Computed values

According to r²SCAN+U+rVV10, Na2PbVCl8 [P2/m, No. 10] has a net spin moment of 0.00 μ_B/atom.